First-principles data

At the PBEsol+DMFT level, the tantalum niobium molybdenum carbide TaNb2MoC4 in Cm (+5.4% shear strain between [100] and [010]) shows a Sommerfeld coefficient γ of 5.504 mJ/(mol K²).